Simulation summary

r2SCAN meta-GGA gives Ti5In2Sn (I4/mmm) a shear modulus G of 62.3 GPa, a modulus of elasticity of 156 GPa, a negative ratio of transverse to axial strain of 0.25, a density of 6.55 g/cm^3, a bulk modulus of 105 GPa and a universal anisotropic index of 1.1. r2SCAN meta-GGA predicts that BaRhZnIn (R3m) has a Fermi-level DOS projected onto Ba 5d orbitals (per eV per Ba atom) of 0.77, a Fermi-level DOS projected onto Rh 4d orbitals (per eV per Rh atom) of 0.68, a Fermi-level DOS projected onto Zn 3d orbitals (per eV per Zn atom) of 0.014, a Fermi-level DOS projected onto In 5s orbitals (per eV per In atom) of 0.056 and a Fermi-level DOS projected onto In 5p orbitals (per eV per In atom) of 1.30. MACE-MPA-0+D3(BJ) (machine-learned potential) gives Cd2SiTe4 (I-42m) a Hill shear modulus of 10.33 GPa, a Young's modulus E in the Hill approximation of 27.55 GPa, an elastic modulus C11 of 41.11 GPa, an elastic modulus C12 of 18.20 GPa, an elastic modulus C13 of 24.76 GPa and an elastic modulus C33 of 30.77 GPa. r2SCAN meta-GGA predicts that LaAm5N6 (C2/m) has a theoretical band gap E_g of 0.00 eV.